Calculated properties

DFT-PBE gives Na2Ga (I4/mcm, #140) a unit cell volume of 334.0 Å³ and a number of formula units Z of 4.
DFT-r2SCAN predicts that Na2Cu3(SeO3)4·4H2O (P2_1/c, #14) has a unit cell volume of 735.2 Å³ and a number of atoms in the cell of 66.
DFT-r2SCAN gives HfTaCS (P-6m2, #187) a unit cell volume (8 atoms) of 113.3 Å³ and a volume per atom of 14.16 Å³.
DFT-r2SCAN predicts that Ni2CrSe4 (Imma) has a unit cell volume of 523.9 Å³ and a number of atoms in the cell of 28.
HSEsol predicts that Ba3Cu2Ge7S18 (P1, #1) has a unit cell volume (Z = 1) of 676.2 Å³ and a volume per atom of 22.54 Å³.
WC gives Fe6BSiGe (P-6, #174) a unit cell volume (Z = 1) of 97.57 Å³.
DFT-PBEsol gives MoCo2Au2 (P-3m1, #164) a unit cell volume of 71.11 Å³ and a number of formula units Z of 1.
SevenNet-l3i5 (machine-learned potential) predicts that HfO2 (Pbcn) has a unit cell volume of 149.3 Å³, a number of atoms in the cell of 12 and a volume per atom of 12.44 Å³.
DFT-PBEsol predicts that Hg2Al3GaSe4Te4 (C2) has a unit cell volume of 798.5 Å³ and a number of atoms in the cell of 28.
DFT-r2SCAN predicts that ScMo2Al (F-43m, #216) has a unit cell volume of 263.8 Å³, a number of formula units Z of 4 and a volume per atom of 16.49 Å³.
DFT-PBEsol gives FeCo5Li2 (I4/mmm, #139) a unit cell volume of 172.5 Å³ and a number of formula units Z of 2.
CHGNet 0.3.0 (machine-learned potential) predicts that ScGaZnO4 (R3m, #160) has a unit cell volume (hexagonal axes, Z = 3) of 245.2 Å³.